| crystal | space group | system | theory | defect formation energy of the 0 charge state for E<sub>F</sub> at the valence band edge [eV] | defect formation energy of the -1 charge state for E<sub>F</sub> at the valence band edge [eV] |
|---|---|---|---|---|---|
| Sr7GeN6 | Pbcn | Al on Ge's site, in equilibrium with the phases into which the crystal would decompose | r2SCAN with HSE06 band edges | 1.40 | 2.01 |